Simulation summary

## Ag2HfTeO6 (R3, no. 146)
r2SCAN shifted to the HSE06 gap results
n∞: 2.03
electronic contribution to the dielectric constant: 4.11
index of refraction n for 589 nm light: 2.10
Δn (long-wavelength limit): 0.033
birefringence at a wavelength of 589 nm: 0.040
E_onset (direct absorption, α = 1/μm): 2.87 eV

## La2InSn9 intermetallic (P4/mmm, no. 123)
r2SCAN results
La-site Vzz: 0.35 ×10²¹ V/m²
η of the EFG at La: 0.00
La quadrupolar coupling constant CQ (absolute value): 1.72 MHz
maximum lanthanum nuclear quadrupole resonance (NQR) frequency: 0.369 MHz
In-site Vzz: 1.60 ×10²¹ V/m²
η of the EFG at In: 0.00

## Ca2Ag3Ga intermetallic (Cm, no. 8)
r2SCAN results
formation enthalpy: -0.35 eV per atom

## CoNi3SiGe (P-6m2)
MGGAC results
calculated Eg: 0.00 eV

## AgAuZn5 intermetallic (P4/mmm, no. 123)
r2SCAN results
volume-normalised absorption cross-section of a small spherical particle in water over 400–700 nm: 9.6 μm²/μm³
volume-normalised absorption cross-section of a small spherical particle in water over 700–1350 nm: 2.0 μm²/μm³

## barium indium antimonide Ba3InSb3 (Cmce, no. 64)
r2SCAN+rVV10 results
formation enthalpy: -1.12 eV per atom

## K2Ca2(CO3)3 (R3, no. 146)
HSE06 results
calculated min. direct gap: 6.72 eV
calculated energy gap including spin-orbit interaction: 6.72 eV

## gallium scandium nitride Ga5Sc3N8 (P3m1, no. 156)
r2SCAN results
min. optical phonon freq. at Γ (imag. as negative): 43.09 1/cm
mean electronic dielectric constant ε∞: 5.874
directionally averaged long-wavelength refractive index: 2.424
signed birefringence (nε − nω): -0.022

## C20H12F6O4 (P-1, no. 2)
r2SCAN+rVV10 results
electron occupation of the 2p subshell per fluorine atom: 5.2
normalized first moment of the occupied F 2p projected density of states about the VBM: -5.75 eV

## Y4Ir2Ga intermetallic (R-3m, no. 166)
r2SCAN results
avg. Bader vol. (Y): 16.4 Å^3
avg. Bader vol. (Ir): 36.5 Å^3
avg. Bader vol. (Ga): 23.3 Å^3

## RbPbNpO6 (Imma)
r2SCAN results
Np-site Vzz: -38.7 ×10²¹ V/m²
η of the EFG at Np: 0.18

## RhSeBr (P3m1, no. 156), on the lattice of RhTeBr
rev-vdW-DF2 results
Hill shear modulus: 12.91 GPa
Young's modulus E in the Hill approximation: 29.59 GPa
elastic stiffness constant C11: 81.56 GPa
elastic stiffness constant C12: 14.71 GPa
elastic stiffness constant C13: 2.26 GPa